We ran DFT-r2SCAN on orthorhombic NbFeRhPt [Pmmm, no. 47] and found that its niobium 4d density of states at the Fermi energy per eV per niobium atom is 0.42, its iron 3d density of states at the Fermi energy per eV per iron atom is 0.46, its rhodium 4d density of states at the Fermi energy per eV per rhodium atom is 0.21 and its platinum 5d density of states at the Fermi energy per eV per platinum atom is 0.12.